{"compound": "KAgB2Cl8", "space_group": "R-3", "method": "r²SCAN shifted to the HSE06 gap", "onset of direct absorption at 1 per μm [eV]": 5.99, "calculated onset above band gap [eV]": 0.32, "onset of direct absorption at 10 per μm [eV]": 6.82, "direct absorption at 589 nm [per μm]": 0.00, "efficiency of an ideal solar cell 0.5 μm thick by direct absorption [%]": 0.0}
{"compound": "Co3GaMo2", "space_group": "P6_3/mmc, no. 194", "method": "r²SCAN", "magnetisation [T]": 0.93, "spin polarisation at Fermi level [%]": -63}
{"compound": "BaGaPdSr", "space_group": "R3m, no. 160", "system": "at 6 GPa", "method": "HSE06", "lowest optical phonon at the zone centre (negative if imaginary) [cm⁻¹]": 94.06}
{"compound": "O9Ti2V4", "space_group": "P-3c1, no. 165", "method": "r²SCAN+U", "rms displacement along one axis at 0 K (Ti) [Å]": 0.038, "rms displacement along one axis at 0 K (V) [Å]": 0.037, "rms displacement along one axis at 0 K (O) [Å]": 0.052}
{"compound": "Cr2MnNa3S6", "space_group": "C2/m, no. 12", "method": "HSE06", "calculated band gap [eV]": 0.81}
{"compound": "Cu3F6KO8P3", "space_group": "C2/c, no. 15", "method": "r²SCAN", "electron density of states mass [m_e]": 13, "effective density of conduction states at 300 K [per cm³]": 1.2e+21, "distance to the next conduction band of its spin [eV]": 0.00, "distance to the conduction bottom of the other spin [eV]": 3.10, "hole mass [m_e]": 8.1, "hole density of states mass [m_e]": 9.6}
{"compound": "Ba2GaNPt", "space_group": "P2_1/m, no. 11", "method": "r²SCAN+rVV10", "interband ε2 (3 eV)": 13, "interband ε2 (5 eV)": 5.7}
{"compound": "BiLaTi", "space_group": "P4/nmm, no. 129", "system": "double counting: fixed, bands: pbesol, kelvin: 600", "method": "PBEsol+DMFT at 600 K with a fixed double counting", "magnetic ions' share of the states at the poorer edge of the gap by DMFT, taken as 0 if there is no gap or a wide band sets it [%]": 0.00}